| Compound | Space group | Method | Result |
|---|---|---|---|
| Mg2InSb2 | P-3m1 | r²SCAN+rVV10 | bare conduction-electron plasma energy E$_p$ 3.65 eV; smallest principal value of unscreened ħω_p 3.34 eV; position of the lowest plasmon resonance 13.15 eV; interband transition threshold 0.57 eV; α$_s$ (opaque sample) 53 %; luminous transmittance T$_{lum}$ for a 10 nm thin film 23 % |
| LiCa$_3$SbO$_6$ | R$\bar{3}$c | HSE06 | high-frequency dielectric constant 3.28; refraction index 1.81; optical anisotropy Δn 0.015; reflectivity below the band gap 0.083; electronic polarizability 14.2 Å³ per formula unit |